First-principles data

PBEsol+D3(BJ) predicts that Ba2HfSe4 (I4/mmm, No. 139) ((001)-plane biaxial strain: +1.5%) has a mean atomic volume of 29.8 Å³/atom.
DFT (r2SCAN) gives Ag2PdO2 (C2/m, No. 12) an Ag 4d orbital occupancy per atom of 9.8, a centre of gravity of the occupied Ag 4d states with respect to the top of the valence band of -3.28 eV, a Pd 4d orbital occupancy per atom of 8.5, a centre of gravity of the occupied Pd 4d states with respect to the top of the valence band of -2.99 eV, an O 2p orbital occupancy per atom of 5.0 and a centre of gravity of the occupied O 2p states with respect to the top of the valence band of -3.73 eV.
r2SCAN+rVV10 with HSE06 band edges predicts that a film of cubic MgSe (100) on cubic Ge (100) has a valence-band edge of MgSe above that of Ge of -1.89 eV and a conduction-band edge of MgSe above that of Ge of -0.0290 eV.
DFT (r2SCAN) predicts that CrFeP2 (Pmc21, No. 26) has a ħω_p of 1.24 eV, a root-mean-square Fermi velocity of 2.29 ×10⁵ m/s, a ρ0λ product of 77.2 ×10⁻¹⁶ Ω m², an ωp,min of 0.46 eV, a max. plasma freq. of 1.61 eV and a best-axis ρλ of 48.4 ×10⁻¹⁶ Ω m².
PBEsol+DMFT predicts that MnPt3 (P4/mmm, No. 123) has a largest paramagnetic-state d-shell local moment at long times of 3.595 μ_B and a maximum instantaneous local moment of a d shell of 3.754 μ_B.
r2SCAN+rVV10 predicts that the orthorhombic TiSi (001)/cubic RbAu (110) interface has a minimum interfacial distance of 2.58 Å and a dipole potential step across the interface of 1.59 eV.
hybrid DFT (HSE06) predicts that IrGe (P63/mmc) (on the lattice of IrSn) has a density of states N(E) averaged over approximately EF ± 0.2 eV of 0.338 states/eV per atom and a mean Fermi velocity ⟨vF⟩ of 9.247 10⁵ m/s.
DFT (r2SCAN) predicts that MoNi14Al (P4/mmm) has a heat of formation of -0.09 eV/atom.
r2SCAN+rVV10 gives the cubic La (110)/orthorhombic antiperovskite Sr3SiO (100) interface (remark: this method failed a lab check: work of separation) an interface separation energy of 1.06 J m-2.
r2SCAN with HSE06 band edges predicts that the point defect Zr_Si in Zr3SiO8 (I-42m, No. 121) (growth conditions giving the lowest defect formation energy) (remark: further charges may be stable) has a defect formation energy E^f for a mid-gap Fermi level of 0.43 eV.
HISS gives Sn4PbSi3 (R3m, No. 160) a mean atomic volume of 29.1 Å³/atom.
DFT (r2SCAN) gives LaSc3(BO3)4 (C2/c, No. 15) a La 5d orbital occupancy per atom of 1.0, a centre of gravity of the occupied La 5d states with respect to the top of the valence band of -2.97 eV, a La 4f orbital occupancy per atom of 0.2, a centre of gravity of the occupied La 4f states with respect to the top of the valence band of -2.01 eV, a Sc 3d orbital occupancy per atom of 1.1 and a centre of gravity of the occupied Sc 3d states with respect to the top of the valence band of -3.19 eV.
DFT (r2SCAN) gives KZn4As2P (P4/mmm, No. 123) an energy above the ground-state hull of 10 meV per atom, a cohesive energy of 2.38 eV/atom and a crystal density of 4.75 g cm⁻³.
Measurements on CuAs2O4 (P42/mbc) find a = 8.57 Å (trippkeite, X-ray powder diffraction). BEEF-vdW gives trippkeite CuAs2O4 a length of lattice vector a of 9.166 Å and a c lattice constant of 5.688 Å.
r2SCAN+rVV10 predicts that graphite (C) (P63/mmc, No. 194) (300 K) has a Λ_median of heat-carrying phonons of 440 nm, a median vg (heat carriers) of 8.7 km/s and a median lifetime of the phonons responsible for heat conduction of 10 ps.
DFT (r2SCAN) predicts that YCoSb2 (P4/nmm, No. 129) has a bulk modulus of 78 GPa.
DFT (r2SCAN) predicts that a random mixed crystal of LaCu0.125Ga0.875O3 (R-3c, No. 167) has a site-averaged size of the atomic-sphere spin moment on copper of 0.95 μ_B.
DFT (r2SCAN) predicts that Mo2CoIr5 (Amm2, No. 38) has a worst-axis resistivity scaling figure of merit ρ0 × λ of 20.0 ×10⁻¹⁶ Ω m².
hybrid DFT (HSE06) predicts that Ni3Pt (P63/mmc, No. 194) has a mean atomic volume of 12.6 Å³/atom.
DFT (r2SCAN) gives GeTaN3 (C2/m, No. 12) a crystal density of 8.49 g cm⁻³, an E_hull (compound itself excluded from the hull) of 89 meV per atom and a cohesive energy of 5.91 eV/atom.
DFT (LDA) predicts that C4H8N10O8 (P-1, No. 2) (under 6 GPa) has a hole effective mass mh* harmonically averaged over directions of 2.189 m_0.
DFT (r2SCAN) gives a (310)-oriented surface of ordered Zr0.8Ti0.2N (I4/m, No. 87) an E_surf of 1.53 J m-2.
r2SCAN+U+rVV10 predicts that Cs2RbCoCl6 (Fm-3m, No. 225) has an energy above the ground-state hull of 67 meV per atom and a crystal density of 3.49 g cm⁻³.
DFT (PBEsol) predicts that Ti5HgB8 (P-6m2, No. 187) has a bulk resistivity at room temperature of 10.8 μΩ·cm.